First-principles data

Within LDA, cadmium metaphosphate (space group P-31m) is found to have a calculated lowest direct bandgap of 4.587 eV.

silicon(IV) selenide (space group P6322) was studied in HSE06, where its calculated band gap Eg equals 1.1 eV. When SiSe2 (phase not stated) is measured, the band gap is 2.4 eV.

Within r2SCAN, CaIO6Pd (space group P-31c) is found to have an E_hull of 29 meV atom⁻¹, an atomization energy per atom of 3.82 eV atom⁻¹, a crystallographic density Dx of 5.17 g cm⁻³ and a ΔHf (incl. SOC) of -1.092 eV atom⁻¹.

La2PtSi2 (space group C2/m) was studied in r2SCAN, where its DOS(EF) (with SOC) equals 0.61 per eV per atom and its E_coh (SOC) equals 5.44 eV atom⁻¹.

Nb4Sn2TiW (space group P-4m2) was studied in r2SCAN, where its bulk modulus equals 174 GPa.

Within r²SCAN+rVV10, C21H15F2NO (space group P21) is found to have an E_hull of 235 meV atom⁻¹, an atomization energy per atom of 5.31 eV atom⁻¹ and a crystallographic density Dx of 1.47 g cm⁻³.

Within HSE06@PBE, rubidium hexafluorogermanate (space group Fm-3m) (lattice fixed to that of Cs2GeF6) is found to have a calculated band gap Eg of 8.3 eV.

BaP2S8Ti (space group P-3) was studied in r2SCAN, where its main component Vzz of the EFG tensor at Ba equals 2.80 ×10²¹ V/m², its ηQ(Ba) equals 0.00, its absolute value of the nuclear quadrupole coupling constant of barium equals 16.0 MHz, its highest Ba NQR frequency equals 8.00 MHz, its main component Vzz of the EFG tensor at Ti equals 0.26 ×10²¹ V/m² and its ηQ(Ti) equals 0.00.

AsP2Se3Y6 (space group C2/m) was studied in r2SCAN, where its spectral width of the hyperbolic regime equals 0.00 eV and its mean ε2 over 800–2500 nm (interband only, no Drude term) equals 5.2.

Within r2SCAN, CuKMnS3 (space group P21/m) is found to have a sulfur 3p occupation number per atom of 4.8 and an EF-referenced center of mass of the occupied S 3p partial DOS of -3.57 eV.

Within r²SCAN+rVV10, FrGdHgSe3 (space group Cmcm) is found to have a minimum mercury–selenium bond distance d_min of 2.60 Å, a minimum gadolinium–selenium bond distance d_min of 2.93 Å and a minimum francium–selenium bond distance d_min of 3.67 Å.

The (11-20) surface of In5Te2Se2S (space group R3m) (6.2 Å film) was studied in HSE06 (remark: doubtful: it includes the strain energy of another functional's geometry), where its E_surf equals 0.2 J m-2.

Within PBEsol, 2H-copper(I) aluminate ((10-10) plane strained biaxially by +1.5%, remaining dimensions unchanged) is found to have a strain energy of 6.367 meV atom⁻¹ and an average in-plane stress (σxx + σyy)/2 (tensile > 0) of 7.384 GPa.

Within r2SCAN, O9P2Sr2Te (space group P-1) (at T = 600 K) is found to have a κ_lat (a axis) of 0.89 W/(m·K), a κph ∥ b of 1.1 W/(m·K) and a LTC along the c-axis of 1.0 W/(m·K).

C2H7N3S2 (space group P-1) was studied in DD-r²SCANH, where its calculated lowest direct bandgap equals 3.663 eV.

Ag2AuBa8Pt (space group P2/m) was studied in r2SCAN, where its atomic volume equals 49 Å³ per atom.

Within HSE06, a (10-11)-oriented surface of BaSSeSr (space group R3m) (half a plane of Se termination above Ba, from the bulk band edges) is found to have a surface ionization potential of 5.4 eV.

Within r2SCAN, CNZr4 (space group I41md) is found to have a crystallographic density Dx of 6.50 g cm⁻³, a formation energy ΔEcp relative to the most competing phases of 33 meV atom⁻¹, an atomization energy per atom of 6.90 eV atom⁻¹ and a D(EF) of 0.62 per eV per atom.

RbNaO6 (space group C2/m) was studied in PBEsol, where its near-Fermi-level density of states (DOS, window half-width ≈ 0.2 eV) equals 1.489 states/eV per atom.

Within rVV10, Cu2Ga2S5 (space group P-3m1) is found to have an elastic tensor component C33 of 68.59 GPa, an elastic tensor component C44 of 11.55 GPa and a Poisson's ratio (Hill) of 0.320.

Within r²SCAN+rVV10, Al0.82Si0.12Hf0.06O0.636N0.636 glass (remark: a learned potential made the glass) is found to have an ε∞ of 3.65 and a static dielectric constant ε0 of 10.2.

Na2V3SeS6 (space group Amm2) was studied in r2SCAN, where its ΔEf equals -1.1 eV atom⁻¹.

CrGaMnNb (space group F-43m) was studied in r2SCAN, where its interband contribution to ε2 at 0.5 eV equals 39, its interband contribution to ε2 at 0.75 eV equals 29, its interband contribution to ε2 at 1 eV equals 21, its interband contribution to ε2 at 1.25 eV equals 24, its interband contribution to ε2 at 1.5 eV equals 24 and its interband contribution to ε2 at 2 eV equals 26.

EuIrP (space group P213) was studied in r2SCAN, where its magnetization M equals 2.3 μB per atom.

Within rVV10, C4F12O5Sb2 (space group C2/c) (at 1 gigapascals) is found to have a lowest optical phonon frequency at Γ (imaginary shown as negative) of 31.86 1/cm.

MgCd3Te4 (space group Amm2) was studied in r²SCAN with spin–orbit coupling, where its intrinsic electrical conductivity divided by the relaxation time at 900 K equals 0.0012 ×10¹⁸ per Ω m s.

Within r2SCAN, FeNiO4Sn (space group Imma) is found to have an a-axis length of 5.978 Å, a lattice parameter b of 6.266 Å and a cell length c of 8.592 Å.

trititanium aluminide (space group Pm-3n) was studied in r2SCAN, where its Js equals 0.12 T and its spin polarization at the Fermi level equals 23 %.

Within r2SCAN, a (130)-oriented surface of B4CrNd (space group Cmmm) is found to have an E_vac − EF of 4.0 eV.

GeTa3 (space group P42/n) (at T = 600 K) was studied in r2SCAN, where its frequency at 50% cumulative lattice thermal conductivity equals 49 1/cm and its frequency at 90% cumulative lattice thermal conductivity equals 99 1/cm.

Cs4NpSc3Se8 (space group R-3m) was studied in r²SCAN+rVV10, where its ⟨q_Bader⟩(Cs) equals 0.76 e, its ⟨q_Bader⟩(Sc) equals 1.83 e, its ⟨q_Bader⟩(Np) equals 1.79 e and its ⟨q_Bader⟩(Se) equals -1.29 e.

La6Mg2N (space group Fm-3m) was studied in r2SCAN, where its main component Vzz of the EFG tensor at La equals -5.36 ×10²¹ V/m², its ηQ(La) equals 0.00, its absolute value of the nuclear quadrupole coupling constant of lanthanum equals 26.7 MHz, its highest La NQR frequency equals 5.72 MHz, its main component Vzz of the EFG tensor at Mg equals 0.00 ×10²¹ V/m² and its main component Vzz of the EFG tensor at N equals 0.00 ×10²¹ V/m².